tetragonal MnMg$_2$CaSe$_4$ [I4/mmm] was studied in r2SCAN, where its spacing between the uppermost valence band and the next one of like spin equals 0.16 eV.
Mg14MnFeO16 [P4/mmm] was studied in r2SCAN+U, where its spacing between the uppermost valence band and the next one of like spin equals 0.10 eV.
Within r2SCAN+U, orthorhombic MoVSr$_2$O$_6$ [Cmme] is found to have a spacing between the uppermost valence band and the next one of like spin of 0.42 eV.
Within r2SCAN, triclinic AmNaKF$_6$ [P-1] is found to have a spacing between the uppermost valence band and the next one of like spin of 0.01 eV and an energy distance to the opposite-spin VBM of 1.47 eV.